First-principles data

compound	symmetry	method	result
Y2Se5	Cmcm	r2SCAN+rVV10	nearest neighbours (Se–Se) 2.80 Å; nearest neighbours (Y–Se) 2.91 Å
Hf$_{4}$CN$_{2}$	I$\bar{4}$m2	HSE06 hybrid DFT	volume 14 Å³ per atom
Fr$_{3}$PaSe$_{4}$	Cmmm	r2SCAN+rVV10	electrons per atom (filled shells, Pa 6d) 2.7; electrons per atom (filled shells, Pa 5f) 1.7; band centre from the valence band top (filled shells, Pa 5f) -1.00 eV; electrons per atom (filled shells, Se 4p) 4.7; band centre from the valence band top (filled shells, Se 4p) -1.47 eV
Tl$_{2}$PuGeSe$_{4}$	P2/m	r2SCAN+rVV10	hole mass (along b) 0.41 m_e; hole mass (along [101]) 0.41 m_e; hole mass (at 5° from [10−1]) 4.2 m_e